Calculated properties

crystal	symmetry	system	observed	theory	remark	formation enthalpy [eV atom⁻¹]
α-beryllium bromide	-	-	formation enthalpy = -369.9 kJ/mol (298 K)	MS2	-	-1.08
NiCr3Sb4	P-3m1	-	-	r2SCAN	-	-0.15
Ag3Pt2	P42/m	-	-	r2SCAN	-	-0.01
lanthanum copper oxytelluride	P4/nmm	-	-	PBEsol	-	-1.91
Cu7Te2	P-3m1	non-spin-polarized	-	r2SCAN+rVV10	-	-0.03
GeAs4O12	Pbcn	-	-	r2SCAN	-	-1.28
GaInZn2Ag4	Cmmm	-	-	LDA	doubtful: it includes the strain energy of another functional's geometry	0.02
PbIrZrLi	F-43m	-	-	HSE06	-	-0.69
Sn3AsTe2	I4/mmm	-	-	PBEsol	-	-0.18
Ti5Co8Ir2In5	I4/m	-	-	r2SCAN	-	-0.35
VTl2RbSe4	I-42m	-	-	r2SCAN+rVV10	-	-0.84
ZrMgSc	I4mm	-	-	r2SCAN	-	-0.03
BiNS2Cl6	Immm	-	-	rev-vdW-DF2	-	-0.40
LaCuPb	P63/mmc	-	-	r2SCAN	-	-0.53
BePb4S4Te	I4/m	-	-	PBEsol	-	-0.40
Ti7Ba31CsPN32	P1	-	-	r2SCANh	-	-0.98
Ga2Au2Se3Te	C2	-	-	PET-MAD-S 1.6+D3(BJ) (machine-learned potential)	-	-0.35
InZr2N	R-3m	-	-	RPA@r2SCAN	-	-1.13
RhGaF6	P-31m	-	-	r2SCAN	-	-2.15
Mo3Ta	Fm-3m	-	-	RPA@r2SCAN	-	-0.12
TiLiTe2	P-3m1	-	-	r2SCAN	-	-0.98
Sn3GaPd	C2/m	-	-	r2SCAN	-	-0.10
V3Ge0.25As0.75	Pm-3n	randomly substituted solid solution	-	r2SCAN	-	-0.49
H3O2FeAs2F12	Pnma	-	-	r2SCAN+U+rVV10	-	-2.01